## Er2CuCl7 [C2, No. 5]
vdW-DF3-opt2 results
remark: 4f moments left out
net spin moment: 0.00 μB/atom

## NbSiC2 [P3m1, No. 156]
GGA-PBE results
electronic density of states near the Fermi level (within about 0.2 eV): 0.605 states/eV per atom
mean carrier speed at the Fermi energy: 2.934 10⁵ m/s

## TlTaCl6 [P-3m1, No. 164]
GGA-PBE results
net spin moment: 0.00 μB/atom

## cesium metaarsenite [I-4, No. 82]
r²SCAN results
volume: 23.9 Å3/atom

## K2B2TeO6 [R-3m, No. 166]
r²SCAN results
net spin moment: 0.00 μB/atom

## HfBeSi [P6_3/mmc, No. 194]
r²SCAN results
volume: 14.0 Å3/atom

## SmYN2 [R-3m]
r²SCAN+rVV10 results
remark: 4f levels left out
theoretical energy gap: 0.33 eV

## Bi2Si2O7 [P-42_1m, No. 113], spin-paired calculation
r²SCAN results
formation energy: -2.13 eV/atom

## PtSTe [P3m1, No. 156]
PBE+D3(BJ) results
a: 3.838 Å
c lattice constant: 4.729 Å

## Mg4CdZnN4 [I212121]
HSE results
theoretical energy gap: 1.58 eV

## BaCrO4 [I-42m]
r²SCAN+rVV10 results
net spin moment: 0.00 μB/atom

## Re2B3 [P6_3/mmc, No. 194]
r²SCAN results
formation energy: -0.41 eV/atom